Simulation summary

## Nb7Au (P4/mmm)
r2SCAN meta-GGA results
DOS at the Fermi level (SOC included): 0.84 per eV per atom

## La7CoAu2 (C2/c)
r2SCAN meta-GGA results
DOS at the Fermi level (SOC included): 1.00 per eV per atom

## La6Ir2C (P21/c)
r2SCAN meta-GGA results
DOS at the Fermi level (SOC included): 0.90 per eV per atom
cohesive energy with SOC: 5.33 eV/atom

## Mg2Ir (Cmcm)
r2SCAN meta-GGA results
DOS at the Fermi level (SOC included): 0.28 per eV per atom
cohesive energy with SOC: 3.60 eV/atom

## U3Si2C2 (I4/mmm)
r2SCAN meta-GGA results
DOS at the Fermi level (SOC included): 0.71 per eV per atom

## Co4Ni7Ir (P-1)
r2SCAN meta-GGA results
DOS at the Fermi level (SOC included): 0.86 per eV per atom
cohesive energy with SOC: 4.74 eV/atom

## La3Au4In7 (C2/m)
r2SCAN meta-GGA results
DOS at the Fermi level (SOC included): 0.37 per eV per atom

## Rh2Ir3S8 (C2/m)
r2SCAN meta-GGA results
DOS at the Fermi level (SOC included): 0.50 per eV per atom
cohesive energy with SOC: 4.55 eV/atom